Computed values

MnPdAuIn (F-43m) was studied in DFT (r2SCAN) (remark: metallic, and in good metals electrons carry most of the heat), where its Pugh's ductility index (B/G) equals 4.98, its v$_{l}$ equals 3.74 km s⁻¹, its shear wave velocity equals 1.49 km s⁻¹, its average acoustic velocity equals 1.69 km s⁻¹, its θ$_{Debye}$ equals 195 K and its κ$_{L}$,min equals 0.56 W/(m·K). Within DFT (r2SCAN), NiPd$_{6}$Al$_{2}$ (Fmmm) (remark: metallic, and in good metals electrons carry most of the heat) is found to have a Pugh's ductility index (B/G) of 2.95, a v$_{l}$ of 5.02 km s⁻¹, a shear wave velocity of 2.43 km s⁻¹, an average acoustic velocity of 2.73 km s⁻¹, a θ$_{Debye}$ of 337 K and a κ$_{L}$,min of 0.94 W/(m·K). Within DFT (r2SCAN), NO2SnY (P63cm) is found to have a Pugh's ductility index (B/G) of 2.03, a v$_{l}$ of 6.79 km s⁻¹, a shear wave velocity of 3.70 km s⁻¹, an average acoustic velocity of 4.13 km s⁻¹, a θ$_{Debye}$ of 513 K and a κ$_{L}$,min of 1.4 W/(m·K). Within r²SCAN+rVV10, Y$_{6}$Sb$_{2}$AsSe$_{3}$ (C2/m) (remark: metallic, and in good metals electrons carry most of the heat) is found to have a Pugh's ductility index (B/G) of 1.61, a v$_{l}$ of 4.87 km s⁻¹, a shear wave velocity of 2.84 km s⁻¹, an average acoustic velocity of 3.15 km s⁻¹, a θ$_{Debye}$ of 318 K and a κ$_{L}$,min of 0.67 W/(m·K). CaGa$_{2}$Te$_{4}$ (Cccm) was studied in r²SCAN+rVV10, where its Pugh's ductility index (B/G) equals 1.74, its v$_{l}$ equals 3.23 km s⁻¹, its shear wave velocity equals 1.84 km s⁻¹, its average acoustic velocity equals 2.05 km s⁻¹, its θ$_{Debye}$ equals 194 K and its κ$_{L}$,min equals 0.39 W/(m·K). rhombohedral NdOF was studied in DFT (r2SCAN), where its Pugh's ductility index (B/G) equals 2.15, its v$_{l}$ equals 5.71 km s⁻¹, its shear wave velocity equals 3.06 km s⁻¹, its average acoustic velocity equals 3.41 km s⁻¹, its θ$_{Debye}$ equals 413 K and its κ$_{L}$,min equals 1.1 W/(m·K). Within DFT (r2SCAN), Y$_{3}$Al$_{4}$ (Immm) (remark: metallic, and in good metals electrons carry most of the heat) is found to have a Pugh's ductility index (B/G) of 1.33, a v$_{l}$ of 5.98 km s⁻¹, a shear wave velocity of 3.67 km s⁻¹, an average acoustic velocity of 4.05 km s⁻¹, a θ$_{Debye}$ of 424 K and a κ$_{L}$,min of 0.91 W/(m·K). Within DFT (r2SCAN), La$_{3}$BeInS$_{7}$ (P6$_{3}$) is found to have a Pugh's ductility index (B/G) of 1.79, a v$_{l}$ of 4.57 km s⁻¹, a shear wave velocity of 2.59 km s⁻¹, an average acoustic velocity of 2.88 km s⁻¹, a θ$_{Debye}$ of 300 K and a κ$_{L}$,min of 0.66 W/(m·K). Within DFT (r2SCAN), Ti$_{2}$FeCoIr$_{2}$Al$_{2}$ (P-4m2) (remark: metallic, and in good metals electrons carry most of the heat) is found to have a Pugh's ductility index (B/G) of 1.73, a v$_{l}$ of 6.20 km s⁻¹, a shear wave velocity of 3.54 km s⁻¹, an average acoustic velocity of 3.93 km s⁻¹, a θ$_{Debye}$ of 495 K and a κ$_{L}$,min of 1.3 W/(m·K). Within DFT (r2SCAN), Mg$_{3}$CrAu$_{12}$ (P4/mmm) (remark: metallic, and in good metals electrons carry most of the heat) is found to have a Pugh's ductility index (B/G) of 4.80, a v$_{l}$ of 3.32 km s⁻¹, a shear wave velocity of 1.34 km s⁻¹, an average acoustic velocity of 1.52 km s⁻¹, a θ$_{Debye}$ of 175 K and a κ$_{L}$,min of 0.50 W/(m·K). LaMg$_{2}$Al$_{9}$ (R-3m) was studied in DFT (r2SCAN) (remark: metallic, and in good metals electrons carry most of the heat), where its Pugh's ductility index (B/G) equals 2.24, its v$_{l}$ equals 6.09 km s⁻¹, its shear wave velocity equals 3.22 km s⁻¹, its average acoustic velocity equals 3.60 km s⁻¹, its θ$_{Debye}$ equals 400 K and its κ$_{L}$,min equals 0.97 W/(m·K). BaAu$_{2}$As$_{4}$ (Fddd) was studied in r²SCAN+rVV10, where its Pugh's ductility index (B/G) equals 3.31, its v$_{l}$ equals 2.82 km s⁻¹, its shear wave velocity equals 1.31 km s⁻¹, its average acoustic velocity equals 1.48 km s⁻¹, its θ$_{Debye}$ equals 150 K and its κ$_{L}$,min equals 0.35 W/(m·K). Within r²SCAN+rVV10, C$_{2}$H$_{8}$Br$_{3}$CuNO (P-1) is found to have a Pugh's ductility index (B/G) of 2.38, a v$_{l}$ of 2.97 km s⁻¹, a shear wave velocity of 1.54 km s⁻¹, an average acoustic velocity of 1.73 km s⁻¹, a θ$_{Debye}$ of 221 K and a κ$_{L}$,min of 0.62 W/(m·K). Hf3VRh2 (P4/mmm) was studied in DFT (r2SCAN) (remark: metallic, and in good metals electrons carry most of the heat), where its Pugh's ductility index (B/G) equals 2.80, its v$_{l}$ equals 4.34 km s⁻¹, its shear wave velocity equals 2.14 km s⁻¹, its average acoustic velocity equals 2.40 km s⁻¹, its θ$_{Debye}$ equals 275 K and its κ$_{L}$,min equals 0.71 W/(m·K). Ba$_{8}$Bi$_{4}$H$_{2}$O (I4/mmm) was studied in r²SCAN+rVV10, where its Pugh's ductility index (B/G) equals 1.59, its v$_{l}$ equals 3.19 km s⁻¹, its shear wave velocity equals 1.86 km s⁻¹, its average acoustic velocity equals 2.07 km s⁻¹, its θ$_{Debye}$ equals 188 K and its κ$_{L}$,min equals 0.36 W/(m·K). Within r²SCAN+rVV10, Sr2Ni3 (P-3m1) (remark: metallic, and in good metals electrons carry most of the heat) is found to have a Pugh's ductility index (B/G) of 2.31, a v$_{l}$ of 3.74 km s⁻¹, a shear wave velocity of 1.96 km s⁻¹, an average acoustic velocity of 2.19 km s⁻¹, a θ$_{Debye}$ of 224 K and a κ$_{L}$,min of 0.50 W/(m·K). Experiment gives Sn (Fd-3m) a Debye temperature of 210 K (gray, calorimetric, low-temperature limit). Experiment gives Sn (I41/amd) a longitudinal speed of sound of 3220 m/s (from measured elastic properties) and a transverse speed of sound of 1.67 km/s (298 K). alpha-Sn (Fd-3m) was studied in DFT (r2SCAN), where its Pugh's ductility index (B/G) equals 1.67, its v$_{l}$ equals 3.72 km s⁻¹, its shear wave velocity equals 2.15 km s⁻¹, its average acoustic velocity equals 2.39 km s⁻¹, its θ$_{Debye}$ equals 216 K and its κ$_{L}$,min equals 0.41 W/(m·K). Within r²SCAN+rVV10, AgAlSiSe$_{4}$ (I-4) is found to have a Pugh's ductility index (B/G) of 2.33, a v$_{l}$ of 3.69 km s⁻¹, a shear wave velocity of 1.93 km s⁻¹, an average acoustic velocity of 2.16 km s⁻¹, a θ$_{Debye}$ of 220 K and a κ$_{L}$,min of 0.49 W/(m·K). C6H4PbS2 (P21/c) was studied in r²SCAN+rVV10, where its Pugh's ductility index (B/G) equals 3.20, its v$_{l}$ equals 3.50 km s⁻¹, its shear wave velocity equals 1.64 km s⁻¹, its average acoustic velocity equals 1.85 km s⁻¹, its θ$_{Debye}$ equals 235 K and its κ$_{L}$,min equals 0.69 W/(m·K). Within DFT (r2SCAN), LaMo$_{2}$O$_{7}$F (P2/c) is found to have a Pugh's ductility index (B/G) of 2.57, a v$_{l}$ of 4.78 km s⁻¹, a shear wave velocity of 2.42 km s⁻¹, an average acoustic velocity of 2.71 km s⁻¹, a θ$_{Debye}$ of 317 K and a κ$_{L}$,min of 0.83 W/(m·K). Within DFT (r2SCAN), Sr$_{3}$Ag$_{3}$Al (C2/m) (remark: metallic, and in good metals electrons carry most of the heat) is found to have a Pugh's ductility index (B/G) of 2.51, a v$_{l}$ of 3.22 km s⁻¹, a shear wave velocity of 1.64 km s⁻¹, an average acoustic velocity of 1.84 km s⁻¹, a θ$_{Debye}$ of 178 K and a κ$_{L}$,min of 0.38 W/(m·K). CsCaSb (P4/nmm) was studied in r²SCAN+rVV10, where its Pugh's ductility index (B/G) equals 2.19, its v$_{l}$ equals 2.89 km s⁻¹, its shear wave velocity equals 1.54 km s⁻¹, its average acoustic velocity equals 1.72 km s⁻¹, its θ$_{Debye}$ equals 147 K and its κ$_{L}$,min equals 0.27 W/(m·K). PtTe$_{2}$S$_{6}$ (C2/m) was studied in r²SCAN+rVV10, where its Pugh's ductility index (B/G) equals 2.61, its v$_{l}$ equals 2.87 km s⁻¹, its shear wave velocity equals 1.44 km s⁻¹, its average acoustic velocity equals 1.62 km s⁻¹, its θ$_{Debye}$ equals 167 K and its κ$_{L}$,min equals 0.39 W/(m·K). Hf3Zr3RhSb2 (P-62m) was studied in DFT (r2SCAN) (remark: metallic, and in good metals electrons carry most of the heat), where its Pugh's ductility index (B/G) equals 1.78, its v$_{l}$ equals 4.76 km s⁻¹, its shear wave velocity equals 2.70 km s⁻¹, its average acoustic velocity equals 3.00 km s⁻¹, its θ$_{Debye}$ equals 322 K and its κ$_{L}$,min equals 0.73 W/(m·K).